DFT results

Calculations on ScInAl2N4 [P3m1] with PET-OMAD-S (machine-learned potential) yield a unit cell volume of 201.6 Å³ and a number of atoms in the cell of 16.
With GFN1-xTB (tight binding), we obtain for AlIn2GaN4 [Cm] a unit cell volume of 236.7 Å³ and a number of formula units Z of 2.
Calculations on ScGe2SbS5 [P3m1] with vdW-DF yield a unit cell volume (Z = 1) of 213.1 Å³.
With PET-OMat-S (machine-learned potential), we obtain for Bi4Se3 [C2/m] a unit cell volume (Z = 2) of 465.2 Å³ and a volume per atom of 33.23 Å³.